With PBEsol+DMFT at 600 K with a fixed double counting, paramagnetic, we obtain for NbMnSi in P$\bar{6}$2m (double counting: fixed, bands: pbesol, kelvin: 600) a band gap of the paramagnetic state from DMFT of 0.0 eV, a DMFT mass enhancement of 3.18, a DMFT-calculated electronic heat capacity coefficient per f.u. of 26.6 mJ/(mol K²), a DMFT long-time local moment along one axis in the paramagnetic state, maximum over sites of 1.59 Bohr magnetons and a highest DMFT-calculated instantaneous local moment along the quantization axis of 2.47 Bohr magnetons.
Calculations on MnCo$_2$Ga$_4$ in P4/mmm with PBEsol+DMFT at 600 K with a fixed double counting, paramagnetic yield a band gap of the paramagnetic state from DMFT of 0.0 eV, a highest DMFT-calculated instantaneous local moment along the quantization axis of 2.80 Bohr magnetons and a DMFT long-time local moment along one axis in the paramagnetic state, maximum over sites of 2.27 Bohr magnetons.
Calculations on NiFeSe$_4$ in P2/m (double counting: fixed, bands: r2scan, kelvin: 600) with r2SCAN+DMFT at 600 K with a fixed double counting, paramagnetic yield a band gap of the paramagnetic state from DMFT of 0.0 eV, a DMFT long-time local moment along one axis in the paramagnetic state, maximum over sites of 0.59 Bohr magnetons and a highest DMFT-calculated instantaneous local moment along the quantization axis of 1.37 Bohr magnetons.
With PBEsol+DMFT at 600 K with a fixed double counting, paramagnetic, we obtain for V$_3$In$_2$C in P4$_1$32 a band gap of the paramagnetic state from DMFT of 0.0 eV, a DMFT mass enhancement of 1.40, a DMFT-calculated electronic heat capacity coefficient per f.u. of 13.6 mJ/(mol K²), a highest DMFT-calculated instantaneous local moment along the quantization axis of 1.91 Bohr magnetons and a DMFT long-time local moment along one axis in the paramagnetic state, maximum over sites of 0.30 Bohr magnetons.
Calculations on Ti$_2$Co$_3$CuGa$_2$ in Pn$\bar{3}$m (u: 4.5, double counting: fixed, bands: pbesol, kelvin: 600) with PBEsol+DMFT at 600 K with U = 4.5 eV and a fixed double counting, paramagnetic yield a band gap of the paramagnetic state from DMFT of 0.0 eV, a DMFT mass enhancement of 1.45, a DMFT-calculated electronic heat capacity coefficient per f.u. of 28.0 mJ/(mol K²), a DMFT long-time local moment along one axis in the paramagnetic state, maximum over sites of 0.33 Bohr magnetons and a highest DMFT-calculated instantaneous local moment along the quantization axis of 1.59 Bohr magnetons.
Calculations on NbVSe$_6$ in P2$_1$/m (double counting: fixed, bands: pbesol, kelvin: 600) with PBEsol+DMFT at 600 K with a fixed double counting, paramagnetic yield a band gap of the paramagnetic state from DMFT of 0.0 eV, a DMFT mass enhancement of 1.19, a DMFT-calculated electronic heat capacity coefficient per f.u. of 8.2 mJ/(mol K²), a DMFT long-time local moment along one axis in the paramagnetic state, maximum over sites of 0.41 Bohr magnetons and a highest DMFT-calculated instantaneous local moment along the quantization axis of 1.87 Bohr magnetons.
With r2SCAN+DMFT at 600 K with a fixed double counting, paramagnetic, we obtain for MoPd$_5$Te in P4/mmm (double counting: fixed, bands: r2scan, kelvin: 600) a band gap of the paramagnetic state from DMFT of 0.0 eV, a DMFT mass enhancement of 1.38, a DMFT long-time local moment along one axis in the paramagnetic state, maximum over sites of 0.92 Bohr magnetons and a highest DMFT-calculated instantaneous local moment along the quantization axis of 2.05 Bohr magnetons.
With r2SCAN+DMFT at 600 K with a fixed double counting, paramagnetic, we obtain for Y$_2$CoRu$_3$ in R$\bar{3}$m a band gap of the paramagnetic state from DMFT of 0.0 eV, a DMFT mass enhancement of 1.34, a DMFT-calculated electronic heat capacity coefficient per f.u. of 17.3 mJ/(mol K²), a highest DMFT-calculated instantaneous local moment along the quantization axis of 1.51 Bohr magnetons and a DMFT long-time local moment along one axis in the paramagnetic state, maximum over sites of 0.36 Bohr magnetons.
Calculations on Ni$_3$InSn$_2$ in P6/mmm (u: 4.5, double counting: fixed, bands: pbesol, kelvin: 600) with PBEsol+DMFT at 600 K with U = 4.5 eV and a fixed double counting, paramagnetic yield a band gap of the paramagnetic state from DMFT of 0.0 eV, a DMFT mass enhancement of 1.08, a DMFT-calculated electronic heat capacity coefficient per f.u. of 4.5 mJ/(mol K²), a DMFT long-time local moment along one axis in the paramagnetic state, maximum over sites of 0.04 Bohr magnetons and a highest DMFT-calculated instantaneous local moment along the quantization axis of 0.95 Bohr magnetons.
Calculations on MnV$_{11}$N$_6$ in Cm (double counting: following, bands: pbesol, kelvin: 600) with PBEsol+DMFT at 600 K, paramagnetic yield a band gap of the paramagnetic state from DMFT of 0.0 eV, a DMFT persistent local moment of 1.88 Bohr magnetons and an equal-time local moment from DMFT of 2.67 Bohr magnetons.
With PBEsol+DMFT at 600 K with J = 0.6 eV and a fixed double counting, paramagnetic, we obtain for MgFeAl$_2$ in Cmcm (j: 0.6, double counting: fixed, bands: pbesol, kelvin: 600) a band gap of the paramagnetic state from DMFT of 0.0 eV, a DMFT mass enhancement of 1.71, a DMFT-calculated electronic heat capacity coefficient per f.u. of 11.2 mJ/(mol K²), a DMFT long-time local moment along one axis in the paramagnetic state, maximum over sites of 0.55 Bohr magnetons and a highest DMFT-calculated instantaneous local moment along the quantization axis of 1.67 Bohr magnetons.
Calculations on Chevrel phase LiMo$_6$Se$_8$ with PBEsol+DMFT at 600 K with a fixed double counting, paramagnetic yield a band gap of the paramagnetic state from DMFT of 0.0 eV, a DMFT mass enhancement of 1.12, a DMFT-calculated electronic heat capacity coefficient per f.u. of 29.5 mJ/(mol K²), a highest DMFT-calculated instantaneous local moment along the quantization axis of 1.73 Bohr magnetons and a DMFT long-time local moment along one axis in the paramagnetic state, maximum over sites of 0.10 Bohr magnetons. Experimentally, it has a band gap of 0 eV (a metal, no gap).
With PBEsol+DMFT at 600 K with a fixed double counting, paramagnetic, we obtain for Ti$_4$AlC$_3$ in P6$_3$/mmc a band gap of the paramagnetic state from DMFT of 0.0 eV, a DMFT mass enhancement of 1.10, a DMFT-calculated electronic heat capacity coefficient per f.u. of 4.7 mJ/(mol K²), a highest DMFT-calculated instantaneous local moment along the quantization axis of 1.53 Bohr magnetons and a DMFT long-time local moment along one axis in the paramagnetic state, maximum over sites of 0.06 Bohr magnetons.
Calculations on FePt$_5$ in Cmmm with PBEsol+DMFT at 600 K with a fixed double counting, paramagnetic yield a band gap of the paramagnetic state from DMFT of 0.0 eV, an equal-time local moment from DMFT of 3.066 Bohr magnetons and a DMFT persistent local moment of 2.93 Bohr magnetons.
Calculations on TaGa$_3$ in I4/mmm with PBEsol+DMFT at 600 K with a fixed double counting, paramagnetic yield a band gap of the paramagnetic state from DMFT of 0.0 eV, a DMFT mass enhancement of 1.06, a DMFT-calculated electronic heat capacity coefficient per f.u. of 2.0 mJ/(mol K²), a highest DMFT-calculated instantaneous local moment along the quantization axis of 1.68 Bohr magnetons and a DMFT long-time local moment along one axis in the paramagnetic state, maximum over sites of 0.07 Bohr magnetons.
Calculations on Cu$_2$V$_6$O$_{15}$ in C2/m (double counting: following, bands: pbesol, kelvin: 600) with PBEsol+DMFT at 600 K, paramagnetic yield a band gap of the paramagnetic state from DMFT of 0.0 eV, a DMFT mass enhancement of 1.84, a DMFT-calculated electronic heat capacity coefficient per f.u. of 34.2 mJ/(mol K²), a DMFT long-time local moment along one axis in the paramagnetic state, maximum over sites of 0.57 Bohr magnetons and a highest DMFT-calculated instantaneous local moment along the quantization axis of 1.59 Bohr magnetons.
With r2SCAN+DMFT at 600 K with a fixed double counting, paramagnetic, we obtain for Hf$_{12}$Zr$_3$CrC$_{16}$ in Im$\bar{3}$m (double counting: fixed, bands: r2scan, kelvin: 600) a band gap of the paramagnetic state from DMFT of 0.0 eV, a DMFT long-time local moment along one axis in the paramagnetic state, maximum over sites of 1.95 Bohr magnetons and a highest DMFT-calculated instantaneous local moment along the quantization axis of 2.57 Bohr magnetons.
With PBEsol+DMFT at 600 K with U = 6 eV and a fixed double counting, paramagnetic, we obtain for Ni7Cu in Fm-3m (u: 6.0, double counting: fixed, bands: pbesol, kelvin: 600) a band gap of the paramagnetic state from DMFT of 0.0 eV, a DMFT mass enhancement of 1.70, a DMFT-calculated electronic heat capacity coefficient per f.u. of 98.7 mJ/(mol K²), a DMFT long-time local moment along one axis in the paramagnetic state, maximum over sites of 0.30 Bohr magnetons and a highest DMFT-calculated instantaneous local moment along the quantization axis of 1.03 Bohr magnetons.
Calculations on Mn$_2$TiGe in Fm$\bar{3}$m (double counting: fixed, bands: pbesol, kelvin: 600) with PBEsol+DMFT at 600 K with a fixed double counting, paramagnetic yield a band gap of the paramagnetic state from DMFT of 0.0 eV, a DMFT mass enhancement of 2.51, a DMFT-calculated electronic heat capacity coefficient per f.u. of 33.2 mJ/(mol K²), a DMFT persistent local moment of 1.28 Bohr magnetons and an equal-time local moment from DMFT of 2.34 Bohr magnetons.
Calculations on TiV6CrRu8 in Pm-3m (double counting: fixed, bands: r2scan, kelvin: 600) with r2SCAN+DMFT at 600 K with a fixed double counting, paramagnetic yield a band gap of the paramagnetic state from DMFT of 0.0 eV, a DMFT persistent local moment of 2.80 Bohr magnetons and an equal-time local moment from DMFT of 3.25 Bohr magnetons.
Calculations on ScHfFe$_6$ in P$\bar{6}$m2 (double counting: fixed, bands: r2scan, kelvin: 600) with r2SCAN+DMFT at 600 K with a fixed double counting, paramagnetic yield a band gap of the paramagnetic state from DMFT of 0.0 eV, a DMFT long-time local moment along one axis in the paramagnetic state, maximum over sites of 1.36 Bohr magnetons and a highest DMFT-calculated instantaneous local moment along the quantization axis of 2.15 Bohr magnetons.
With PBEsol+DMFT at 600 K, paramagnetic, we obtain for Ba2CuNbO6 in I41/amd (double counting: following, bands: pbesol, kelvin: 600) a band gap of the paramagnetic state from DMFT of 0.0 eV, a DMFT mass enhancement of 1.49, a DMFT-calculated electronic heat capacity coefficient per f.u. of 8.1 mJ/(mol K²), a DMFT long-time local moment along one axis in the paramagnetic state, maximum over sites of 0.20 Bohr magnetons and a highest DMFT-calculated instantaneous local moment along the quantization axis of 0.94 Bohr magnetons.
With r2SCAN+DMFT at 600 K with a fixed double counting, paramagnetic, we obtain for μ-Mo$_6$Fe$_7$ (double counting: fixed, kelvin: 600) a band gap of the paramagnetic state from DMFT of 0.0 eV.
With r2SCAN+DMFT at 600 K with a fixed double counting, paramagnetic, we obtain for Co2CuAl3 in P-3m1 (double counting: fixed, bands: r2scan, kelvin: 600) a band gap of the paramagnetic state from DMFT of 0.0 eV, a DMFT mass enhancement of 1.38, a DMFT-calculated electronic heat capacity coefficient per f.u. of 12.9 mJ/(mol K²), a DMFT long-time local moment along one axis in the paramagnetic state, maximum over sites of 0.24 Bohr magnetons and a highest DMFT-calculated instantaneous local moment along the quantization axis of 1.29 Bohr magnetons.